Simulation summary

Within PBEsol, harmonic, CsTlI₂ (space group No. 123) (element: Tl) is found to have an upper bound over lower bound of the lowest phononic bandgap from DFT-PBEsol (taken as 1 without a gap) of 1, a zero-point vibrational energy calculated with PBEsol of 8.8 meV/atom, a vibrational contribution to the entropy at T = 298 K from DFT-PBEsol of 257.2 J/(mol K), an isochoric heat capacity at T = 298 K from harmonic lattice dynamics (DFT-PBEsol) of 99.2 J/(mol K), an average Tl vibrational frequency (PBEsol) of 28 cm⁻¹ and a single-axis r.m.s. vibration amplitude of thallium at 298 K calculated with the PBEsol functional of 0.286 Å.